* CeAu₂Si₂ (I4/mmm, #139): HISS (remark: other calculations of this phase find no net moment) net magnetic moment 1.09 μB per formula unit
* FePt$_4$Ni$_3$ (I4/mmm): PBEsol net magnetic moment 6.62 μB per formula unit
* Co$_7$Ni$_5$ (Pmm2): rev-vdW-DF2 net magnetic moment 14.32 μB per formula unit
* Mn$_2$Rh$_3$Sb (P-3m1): HSE06 net magnetic moment 10.10 μB per formula unit
* KTa4BTe4 (Ima2): r2SCAN net magnetic moment 0.00 μB per formula unit
* BaFeInO$_4$ (Pc): r2SCAN+U net magnetic moment 0.00 μB per formula unit
* NiIr$_4$Ga$_3$ (I4/mmm): r2SCAN net magnetic moment 1.67 μB per formula unit
* Mg2NiO3 (Immm): r2SCAN+rVV10 net magnetic moment 0.00 μB per formula unit
* Gd2CuPtAl8Ge4 (C2/m): PBEsol (remark: another spin order may be lower) net magnetic moment 14.07 μB per formula unit
* Ti$_2$Ag$_2$Al (I4/mmm): r2SCAN net magnetic moment 0.00 μB per formula unit
* Mn$_4$N (tetramanganese nitride) (Pm-3m): HSE06 (remark: doubtful) net magnetic moment 0.38 μB per formula unit
* BaCeO$_3$ (barium cerium oxide) (Pnma): r2SCAN net magnetic moment 0.00 μB per formula unit
* Si$_{31}$C$_{33}$ (P-43m): r2SCAN net magnetic moment 0.00 μB per formula unit
* Ni5Sn (Cmmm): BEEF-vdW (remark: doubtful) net magnetic moment 0.23 μB per formula unit
* Ta$_4$Cr$_2$N$_3$ (C2/m): LDA (VWN) (remark: another spin order may be lower) net magnetic moment 0.94 μB per formula unit
* α-manganese(II) molybdate: r2SCAN+U net magnetic moment 0.00 μB per formula unit
* CuZn$_2$F$_6$ (Pnnm): r2SCAN+U net magnetic moment 1.00 μB per formula unit
* BaMnP (P4/nmm): r2SCAN (remark: other calculations of this phase find no net moment) net magnetic moment 1.95 μB per formula unit
* Co$_3$Ni$_2$ (R-3m): r2SCAN net magnetic moment 6.97 μB per formula unit
* K$_3$Ca$_2$IrO$_6$ (C2/m): r2SCAN net magnetic moment 0.00 μB per formula unit
* YScZr$_2$Sb$_2$ (I4mm): r2SCAN net magnetic moment 0.7 μB per formula unit
* LiHoO$_2$ (P2$_1$/c): r2SCAN (remark: 4f moments left out) net magnetic moment 0.00 μB per formula unit
* Mn5Al (P4/mmm): HSE06 (remark: doubtful; other calculations of this phase find no net moment) net magnetic moment 10.48 μB per formula unit
* Mg$_3$SeS$_2$ (Cc): r2SCAN net magnetic moment 0.00 μB per formula unit